Computed values

When CaTe (Fm-3m) is measured, the bulk modulus is 42 GPa (NaCl type, mean cation polyhedral modulus, equals crystal's by symmetry). OFR2 predicts that B1 calcium telluride has a bulk elastic modulus of 42 GPa.